DFT results

formula & symmetry & theory & result \\
\hline
Sn₂Cu₃Au₂Pd & Pm & PBE & cell volume V 133.7 Å³; number of formula units Z 1 \\
ordered Ga₀.₄Al₀.₆ & Immm & PBEsol & conventional cell volume 166.0 Å³; number of atoms in the cell 10 \\
MgO & P63/mmc & r2SCAN & unit cell volume 149.3 Å³; number of formula units Z 8 \\
HfRu3B & Pm-3m & r2SCAN & unit cell volume (5 atoms) 68.45 Å³; volume per atom 13.69 Å³ \\
Au₂₈AgSr₁₆ & P2/m & r2SCAN+rVV10 & unit cell volume 1138 Å³; number of atoms in the cell 45 \\
ordered Ba₁.₅Ca₀.₅HfSe₄ & P-3m1 & r2SCAN & unit-cell volume (14 atoms) 470.1 Å³; volume per atom 33.58 Å³ \\
C₂₀H₂₈CuNa₂O₂₆ & C2/m & r2SCAN+rVV10 & unit cell volume 1421 Å³; number of atoms in the cell 154 \\
PtRu₃ & Pmm2 & PET-OMAD-S (machine-learned potential) & cell volume (4 atoms) 54.82 Å³ \\
Al₅Sb₃Se₃ & Pmm2 & PBEsol & volume of the unit cell 308.1 Å³; number of atoms in the cell 11; volume per atom 28.01 Å³ \\
wurtzite magnesium sulfide & P6₃mc & PBEsol+SOC & unit cell volume (Z = 2) 90.08 Å³ \\
Hf₅Li & P-62m & SevenNet-0 (machine-learned potential) & cell volume (Z = 1) 126.2 Å³; volume per atom 21.03 Å³ \\
IrSbS & P2₁/c & PET-MAD-S 1.6 (machine-learned potential) & unit cell volume 232.8 Å³; number of atoms in the cell 12; volume per atom 19.40 Å³ \\